Computed values

r2SCAN+rVV10 predicts that CsHgAsSe$_{3}$ (space group P2$_{1}$/c) has a Pugh ratio (K/G) of 2.48, a longitudinal sound velocity of 2.12 km s⁻¹, a v$_{t}$ of 1.09 km s⁻¹, an average speed of sound of 1.22 km s⁻¹, a θ$_{D}$ of 114 K and a κ$_{L}$,min of 0.24 W m-1 K-1. r²SCAN predicts that SrRhIrGe$_{2}$ (space group P4/nmm) (remark: metallic, and in good metals electrons carry most of the heat) has a Pugh ratio (K/G) of 3.15, a longitudinal sound velocity of 4.42 km s⁻¹, a v$_{t}$ of 2.09 km s⁻¹, an average speed of sound of 2.35 km s⁻¹, a θ$_{D}$ of 263 K and a κ$_{L}$,min of 0.68 W m-1 K-1.